## D03 Fe<sub>3</sub>Co, at 300 K
r2SCAN results
100 × F<sub>cubic</sub>/F<sub>harmonic</sub> at classical thermal displacements: 11
percentage contribution of four-phonon processes to the scattering of heat-carrying phonons: 17
coherences' conductivity κ<sub>C</sub> as a percentage of total lattice thermal conductivity: 1